- Zr4Si2CN (P-3m1): GGA-PBEsol elastic constant C33 299.5 GPa, elastic constant C44 132.9 GPa, Poisson's ratio (Hill average) 0.251, longitudinal speed of sound in a polycrystal 7.131 km/s, transverse speed of sound in a polycrystal 4.113 km/s, elastic Debye temperature 545.9 K
- Sn4PdAu2 (R-3m): GGA-PBEsol elastic constant C33 128.1 GPa, elastic constant C44 17.91 GPa, Poisson's ratio (Hill average) 0.400, longitudinal speed of sound in a polycrystal 3.340 km/s, transverse speed of sound in a polycrystal 1.363 km/s, elastic Debye temperature 162.5 K